Calculated properties

| crystal | space group | method | remark | result |
|---|---|---|---|---|
| LaMn4Al8 | I4/mmm, tetragonal | r2SCAN | With all its spins parallel, the crystal lies 9.5 meV per spin above this order in r2SCAN, which is far less than in the model. So its spins don't follow the model, and none of these values can be relied on | ⟨μ_spin(Mn)⟩ including induced moments 2.8 μ_B |
| ScWMn4 | F-43m, cubic | r2SCAN | - | ⟨μ_spin(Mn)⟩ including induced moments 2.22 μ_B |
| Rh2SbO6 | P4_2/mnm, tetragonal | r2SCAN | - | ⟨μ_spin(Rh)⟩ including induced moments 0.49 μ_B |
| Pb2Cu(BO3)2 | P2_1/c, monoclinic | r²SCAN+U | - | ⟨μ_spin(Cu)⟩ including induced moments 1 μ_B |
| Li3CaCrN3 | R-3 | r2SCAN | - | ⟨μ_spin(Cr)⟩ including induced moments 1 μ_B |
| clinopyroxene NaFeGe2O6 | - | r²SCAN+U | - | ⟨μ_spin(Fe)⟩ including induced moments 5 μ_B |
| IrH2Cl6 | C2/c, monoclinic | r²SCAN+rVV10 | - | ⟨μ_spin(Ir)⟩ including induced moments 1 μ_B |
| KCr(CO3)(PO4) | P2_1, monoclinic | r²SCAN+U | - | ⟨μ_spin(Cr)⟩ including induced moments 2 μ_B |
| AgZn2F6 | C2/m, monoclinic | r2SCAN | - | ⟨μ_spin(Ag)⟩ including induced moments 1 μ_B |
| Fr2NaCdF6 | Fm-3m, cubic | r2SCAN | - | ⟨μ_spin(Cd)⟩ including induced moments 0.29 μ_B; ⟨μ_spin(F)⟩ including induced moments 0.12 μ_B |
| Ba2CoCuN | P4/mmm, tetragonal | r2SCAN | - | ⟨μ_spin(Co)⟩ including induced moments 1.05 μ_B |
| Cs2FeO4 | Pnma | r²SCAN+U | Some of its fitted couplings may be false, so none of these values can be relied on | ⟨μ_spin(Fe)⟩ including induced moments 2 μ_B |
| PdSbO4 | P2/c | r2SCAN | - | ⟨μ_spin(Pd)⟩ including induced moments 1 μ_B |